[r2SCAN] TiRe on ZnO(0001): specific interface energy γi = -1.36 J/m^2